First-principles data

Ca10Bi4O3 in I4/mmm by r²SCAN+rVV10 -> unit cell volume 819.4 Å³, number of atoms in the cell 34, volume per atom 24.10 Å³